{"compound": "orthorhombic Ag4Ca4Ba3", "space_group": "Immm, #71", "method": "r2SCAN", "interband ε2 (3 eV)": 4.7, "interband ε2 (5 eV)": 3.0}
{"compound": "CdAlSbTe", "space_group": "R3m", "system": "Cr on Al's site, in the growth that favours it most", "method": "r²SCAN+rVV10 with HSE06 band edges", "formation energy with Fermi level in mid gap [eV]": 1.44}